DFT results

Within r2SCAN+rVV10, InGa3Sb3As [P3m1, #156] is found to have a cell volume (8 atoms) of 226.8 Å³.
Within r2SCAN+SOC, W4Ru [I4/mmm] is found to have a cell volume of 155.6 Å³ and a number of formula units Z of 2.